monoclinic Ti4CO [P2/m, monoclinic], in the Zr4CO lattice
functional: PBEsol+DMFT
γel: 18.114 mJ/(mol K²)

monoclinic MoSbAs [C2/m, monoclinic]
functional: PBEsol+DMFT
γel: 3.273 mJ/(mol K²)

C11b MoGe2
functional: PBEsol+DMFT
γel: 1.329 mJ/(mol K²)

V4WAl [P4/mmm]
functional: PBEsol+DMFT
γel: 12.222 mJ/(mol K²)

orthorhombic intermetallic CoRh [Pnma, orthorhombic]
functional: PBEsol+DMFT
γel: 18.594 mJ/(mol K²)

cubic perovskite MoBaO3 [Pm-3m, cubic], under uniaxial strain of -3% in the [111] direction, other dimensions fixed
functional: PBEsol+DMFT
γel: 7.585 mJ/(mol K²)

tetragonal hafnium nickel sulfide (HfNi4S4) [I-42m, tetragonal]
functional: PBEsol+DMFT
γel: 59.355 mJ/(mol K²)

cubic rhodium gallium antimonide (RhGaSb) [F-43m, cubic]
functional: PBEsol+DMFT
γel: 2.865 mJ/(mol K²)

Ta3NbC2N2 [P-6m2]
functional: PBEsol+DMFT
γel: 10.368 mJ/(mol K²)

tetragonal intermetallic HfTiLi [P4/nmm, tetragonal]
functional: PBEsol+DMFT
γel: 5.688 mJ/(mol K²)

monoclinic cobalt platinum boride (CoPtB2) [C2/m, monoclinic]
functional: PBEsol+DMFT
γel: 4.612 mJ/(mol K²)

Heusler GaCo2Ta
functional: PBEsol+DMFT
γel: 20.852 mJ/(mol K²)